Computed values

* Tc4ZrSc (P6_3mc): DFT (r2SCAN) logarithmic average phonon frequency ω_log in r2SCAN 14.6 meV, defect-free London length λ_L with the r2SCAN functional 76 nm, ξ_0 (clean limit, r2SCAN) 13 nm, r2SCAN superconducting gap anisotropy on the Fermi surface 26 %, λ_ep⟨(ħω)²⟩ with the r²SCAN functional 363 meV², clean-limit depairing current density 140 MA/cm²
* copper ferrite (R3m): DFT (r2SCAN) E_f -1.34 eV/atom [lab value: CuFe2O4 (α): formation enthalpy = -967.97 kJ/mol, or -1.4332 eV/atom (298 K)]
* MoTa (P4/nmm): PET-OMAD-S (machine-learned potential) cell volume per atom 16.4 A^3/atom
* MgAgAs-type PtLuSb: PET-OMat-S (machine-learned potential) lowest ω_opt(Γ) (< 0 if imaginary) 126.9 cm-1
* TiAl2 (Cmmm), on the lattice of MoAl2: AM05 D(E) averaged from about 0.2 eV below to about 0.2 eV above E_F 0.525 states/eV per atom
* Cs2KAlSb2 (Ibam): DFT (PBE) E_f -0.47 eV/atom
* NbLi3S4 (P-43m): DFT (r2SCAN) calculated energy gap 3.12 eV
* Nb3ScS5 (P3m1): DFT (r2SCAN) optical transmission window width above the lowest-energy plasmon 0.00 eV, hyperbolic bandwidth 0.00 eV, CIE 1976 a,b chroma 4, L* value 75, colour coordinate a* -1, CIELAB b* 4
* Al2Ga2ScLu3O12 (R3): PBE0 calculated energy gap 6.63 eV
* WNb2CN2 (Amm2), neutral tungsten-site vacancy, periodic cell with 30 atoms: DFT (PBEsol) average nearest-neighbor outward relaxation at the defect site 0.123 Å, largest displacement magnitude among host-lattice atoms 0.144 Å
* AcCsTe2 (R-3m): r2SCAN+rVV10 cell volume per atom 45.6 A^3/atom
* La2FeAlO6 (R-3): r2SCAN+U spin polarisation of the current along its most favourable direction 0.0 %, largest altermagnetic band splitting 0.00 eV, average altermagnetic spin splitting 0.000 eV
* Hf8Fe11Co4Zn (C2/m): DFT (r2SCAN) calculated energy gap 0.00 eV
* zinc-blende ZnS (F-43m), temperature: 300, bands: hse06, carriers: holes, doping: 19: derived from HSE06 and from r2SCAN's bands fitted to HSE06's (with spin-orbit coupling) calculated electronic band gap E_g with SOC included 3.26 eV [lab value: band gap = 3.6 eV (sphalerite)]
* GaPt2Li (I4/mmm): DFT (r2SCAN) calculated density 14.26 g cm⁻³, cohesive energy 4.74 eV/atom, N(E_F) 0.20 per eV per atom
* zirconium germanate (P-4m2): DFT-LDA (remark: doubtful) directionally averaged hole effective mass (harmonic mean) 1.501 m_e